Simulation summary

compound	space group	method	energy above the hull (EAH) [meV per atom]	E_coh per atom [eV per atom]	D(EF) [per eV per atom]	Sommerfeld constant without mass enhancement [mJ/(mol K²)]	theoretical density [g/cm3]
Ag2MgAlSe4	I-4	r²SCAN+rVV10	92	3.50	0.92	17.36	4.81